Computed values

When CaInGa2 (space group Cmcm) is calculated with r²SCAN, the cell volume (Z = 4) is 357.6 Å³.
When In3GaAs3Sb (space group Pmm2) is calculated with r²SCAN, the cell volume (8 atoms) is 228.0 Å³.
We ran PBEsol on GaIn₄As₄Sb (space group No. 119) and found that its cell volume (20 atoms) is 564.9 Å³.
We ran HSE06 on BeHgGeTe4 (space group I-4) and found that its cell volume (Z = 2) is 425.6 Å³.
We ran optB88-vdW on YMg₂Si₂ (space group No. 123) and found that its cell volume is 100.6 Å³, its number of formula units Z is 1 and its volume per atom is 20.12 Å³.
We ran GFN1-xTB (tight binding) on Ni₃PdSi₄ (space group No. 6) (remark: doubtful: it relaxed to a cell whose proportions differ from the given one's by over 8%) and found that its cell volume is 114.9 Å³ and its number of formula units Z is 1.
We ran B3LYP on Ta₄CaO₁₁ (space group No. 182) and found that its cell volume is 420.2 Å³ and its number of formula units Z is 2.
We ran PBE on SrCaTi2O6 (space group P4/mmm) and found that its cell volume (10 atoms) is 119.6 Å³.
We ran HSE06 on CdNaCsO₂ (space group No. 12) and found that its cell volume (Z = 4) is 382.6 Å³.
We ran r2SCAN+rVV10 on C₆H₁₆N₂O₆P₂Pb (space group No. 15) and found that its cell volume is 1195 Å³ and its number of atoms in the cell is 132.
When TiHfN₂Br₂ (space group No. 10) is calculated with r2SCAN+D3(BJ), the cell volume is 206.9 Å³ and the number of atoms in the cell is 12.
When PdTaB (space group No. 63) is calculated with r²SCAN, the cell volume (Z = 4) is 148.3 Å³.
When KSi₂P₃ (space group No. 15) is calculated with vdW-DF-cx, the cell volume (Z = 16) is 2147 Å³ and the volume per atom is 22.36 Å³.
We ran r2SCAN+U on Mg₄CuO₅ (space group No. 12) and found that its cell volume is 374.8 Å³, its number of atoms in the cell is 40 and its volume per atom is 9.370 Å³.
When Au₂SbCuIn₂ (space group No. 115) is calculated with SevenNet-l3i5 (machine-learned potential), the cell volume is 141.0 Å³, the number of atoms in the cell is 6 and the volume per atom is 23.50 Å³.
We ran PET-MAD-S 1.6 (machine-learned potential) on AuMgF₃ (space group No. 221) and found that its cell volume is 61.05 Å³ and its number of formula units Z is 1.